Calculated properties

Calculations on RhIn (P213) with HSE06 yield a formation energy of -0.5 eV/atom.

With r2SCAN, we obtain for Ni2Pd4Te (P4/mmm, #123) (remark: the magnetic order is undecided) a largest atomic moment of 1.30 μB, a magnetisation of 0.23 T and a size of the spin polarisation at Fermi level of 28 %.

Calculations on CdI2-type HfS2 with r2SCAN+rVV10 yield a mean linear thermal expansion at 300 K of 12.1 ppm/K, a fully quasi harmonic thermal expansion at 300 K of 13.5 ppm/K, a mean Gruneisen parameter at 300 K of 0.62, a thermal pressure at 300 K of 1.0 MPa/K, a zero point swelling of 0.44 % of volume and a volume at 300 K of 22.65 Å³/atom.

With r2SCAN, we obtain for ordered Sr0.5Ca0.5Ag (P4/mmm, #123) a wavelength (dip in reflectance) of 630 nm and a reflectance (dip in reflectance) of 44 %.